DFT results

Within r2SCAN+rVV10, BaSrPtSi (space group #160) is found to have a DOS at E_F of 0.91 per eV per atom.

Cu₂PaF₈ (space group #121) was studied in DFT (r2SCAN), where its total magnetic moment per atom equals 0.09 Bohr magnetons per atom.

Within DFT (r2SCAN), NaZnMoO4(OH) (space group Pnma) (remark: has imaginary modes; without LO-TO splitting) is found to have a highest Γ-point phonon frequency of 3513 1/cm.

CsGaGeSe3 (space group Cmcm) was studied in r2SCAN+rVV10, where its distance to the convex hull equals 83 meV atom⁻¹, its cohesive energy E_c equals 3.46 eV atom⁻¹ and its mass density equals 4.91 g/cc.

C₁₉H₁₄FNO₂ (space group #2) was studied in hybrid DFT (HSE06), where its theoretical minimum direct band gap equals 3.32 eV and its bandgap calculated with spin–orbit coupling (SOC) equals 3.28 eV.

Within r2SCAN+rVV10, C18H12N2O4 (space group P-1) is found to have a nitrogen electric field gradient (V_zz) of -8.79 ×10²¹ V/m², an asymmetry parameter of the electric field gradient at N of 0.12, an absolute value of eQV_zz/h at the nitrogen nucleus of 4.35 MHz and a highest-frequency N NQR line of 3.39 MHz.

RbCoCrTe₃ (space group #11) was studied in r2SCAN+rVV10, where its absolute value of eQV_zz/h at the cobalt nucleus equals 29.3 MHz, its highest-frequency Co NQR line equals 6.16 MHz, its chromium electric field gradient (V_zz) equals 0.60 ×10²¹ V/m², its asymmetry parameter of the electric field gradient at Cr equals 0.22, its absolute value of eQV_zz/h at the chromium nucleus equals 2.17 MHz and its highest-frequency Cr NQR line equals 1.10 MHz.

A (107) slab of Ge₅Te₄Se (space group #139) (half a layer of Ge termination above Te and Ge) was studied in r2SCAN+rVV10, where its directionally averaged tensile surface stress equals 0.6 N/m.

Within HSE06+SOC, the AlₓGa₁₋ₓN (x = 0.1875)–In₀.₁₂₅Al₀.₆₂₅Ga₀.₂₅N heterointerface, strained to GaN (0001) (remark: this method failed a lab check: barrier for holes) is found to have an E_v(first layer) - E_v(second layer) of 0.125 eV.

Within DFT (PBEsol), Ti3CuAl2 (space group P3m1) is found to have a bulk modulus B of 111 GPa.

Within r2SCAN with HSE06 band edges, the point defect V_N in cubic antiperovskite Ca₃PN (at the chemical potential limit most favorable to the defect) (remark: further charges may be stable; The perfect crystal gains by a distortion that a defect or a carrier set off in another calculation, so it is probably unstable at 0 K, and these numbers are for the undistorted form) is found to have a formation energy (E_F = E_g/2) of 0.46 eV.

Within r2SCAN+rVV10, Cs₂CaSnBr₆ (space group #225) is found to have a Cs 5p orbital occupancy per atom of 6.0, an occupied Cs 5p band centre relative to the VBM of -7.70 eV, a Sn 5s orbital occupancy per atom of 2.0, an occupied Sn 5s band centre relative to the VBM of -4.61 eV, a Sn 5p orbital occupancy per atom of 1.4 and a Br 4p orbital occupancy per atom of 5.6.